DFT results

| Compound | Space group | Method | Result |
|---|---|---|---|
| Ta₃Nb | Fm3̄m, no. 225 | r2SCAN | mean Bader charge on tantalum atoms -0.07 e; mean Bader charge on niobium atoms 0.22 e |
| Rb₅ClF₄ | C2/m, no. 12 | r2SCAN+rVV10 | mean Bader charge on rubidium atoms 0.87 e; mean Bader charge on chlorine atoms -0.83 e; mean Bader charge on fluorine atoms -0.88 e |
| AgPb2Br5 | C2/c | r2SCAN+rVV10 | mean Bader charge on silver atoms 0.51 e; mean Bader charge on lead atoms 1.24 e; mean Bader charge on bromine atoms -0.60 e |
| FrLa3F10 | Fm-3m | r2SCAN | mean Bader charge on francium atoms 0.95 e; mean Bader charge on lanthanum atoms 2.38 e; mean Bader charge on fluorine atoms -0.81 e |
| Li₄Ag₄Au | I4/mmm, no. 139 | r2SCAN | mean Bader charge on lithium atoms 0.86 e; mean Bader charge on silver atoms -0.54 e; mean Bader charge on gold atoms -1.28 e |
| La₂Al₂Ge | Cmcm, no. 63 | r2SCAN | mean Bader charge on lanthanum atoms 1.28 e; mean Bader charge on aluminum atoms -0.23 e; mean Bader charge on germanium atoms -2.10 e |
| Ti4NbFe | C2/m | r2SCAN | mean Bader charge on titanium atoms 0.71 e; mean Bader charge on niobium atoms -0.85 e; mean Bader charge on iron atoms -1.98 e |
| CrGa₂ | P4/mmm, no. 123 | r2SCAN | mean Bader charge on chromium atoms 0.45 e; mean Bader charge on gallium atoms -0.22 e |
| KHSeO₃ (potassium hydrogen selenite) | P1̄, no. 2 | r2SCAN | mean Bader charge on potassium atoms 0.88 e; mean Bader charge on hydrogen atoms 0.63 e; mean Bader charge on selenium atoms 2.00 e; mean Bader charge on oxygen atoms -1.17 e |
| SrAs₂O₆ | P6₃/mcm, no. 193 | r2SCAN | mean Bader charge on strontium atoms 1.71 e; mean Bader charge on arsenic atoms 2.87 e; mean Bader charge on oxygen atoms -1.24 e |
| MgCdS₂ | C2/m, no. 12 | r2SCAN | mean Bader charge on magnesium atoms 1.70 e; mean Bader charge on cadmium atoms 0.99 e; mean Bader charge on sulfur atoms -1.34 e |
| Zr4PTe5 | C2/m | r2SCAN+rVV10 | mean Bader charge on zirconium atoms 1.67 e; mean Bader charge on phosphorus atoms -2.03 e; mean Bader charge on tellurium atoms -0.93 e |